r2SCAN gives tetragonal Zr3RhCu2 [P4/mmm] an E_above_hull of 64 meV atom⁻¹, an E_coh of 5.40 eV per atom, a DOS(E_F) of 0.77 per eV per atom, an unenhanced Sommerfeld coefficient γ of 10.86 mJ/(mol K²) and a mass density of 8.01 g/cm³.